Calculated properties

PbTiBa2O6 in Fm-3m; MACE-MPA-0 (machine-learned potential); unit-cell volume 585.1 Å³; number of atoms in the cell 40
Co2NiMg2Se5 in P-4m2; r2SCAN; unit-cell volume (20 atoms) 466.0 Å³; volume per atom 23.30 Å³
GaPO4 in I-4; PBEsol; unit-cell volume 180.8 Å³; number of formula units Z 2
scheelite-type VYO4; r2SCAN0; unit-cell volume (24 atoms) 278.6 Å³
Bi2Ca2KCs in P4mm; PBEsol; unit-cell volume 251.6 Å³; number of formula units Z 1
SnSSe in P-3m1; LDA; unit-cell volume (Z = 2) 134.8 Å³
OsAl2 in I4/mmm; HSE06; unit-cell volume 82.26 Å³; number of atoms in the cell 6
AlGaCu2S4 in I-4; PBE; unit-cell volume 303.8 Å³; number of formula units Z 2
ZnSnSbP in Cc; N12; unit-cell volume (Z = 4) 419.8 Å³
Pd2La2Si in Immm; r2SCAN; unit-cell volume (10 atoms) 223.1 Å³
KCuO2 in Cmcm; r2SCAN; unit-cell volume 279.0 Å³; number of atoms in the cell 16
AlO in P4_12_12; MACE-MPA-0+D3(BJ) (machine-learned potential); unit-cell volume (Z = 8) 241.3 Å³
SnTiBa2O6 in P4/mmm; rigid-ion Morse (force field); unit-cell volume 134.2 Å³; number of formula units Z 1
V3Fe4O12 in R-3; r2SCAN+U; unit-cell volume (hexagonal axes) 1189 Å³; number of formula units Z 6; volume per atom 10.43 Å³
Sn6Ru4Sc in I-42m; r2SCAN; unit-cell volume (Z = 2) 455.2 Å³
Al5Cu4Rh in C2/m; r2SCAN+rVV10; unit-cell volume (Z = 2) 276.1 Å³